Simulation summary

Crystal; Space group; System; Theory; Cell parameter a [Å]; b-axis lattice constant [Å]; c [Å]; ρ [g/cm³]; Average distance from each atom to its closest neighbor [Å]; min. In–1NN distance [Å]
In5P3AsSb; Cm; +2.25% biaxial strain in the (001) plane; DFT-r2SCAN; 14.55; 4.392; 10.50; 5.002; 2.614; 2.571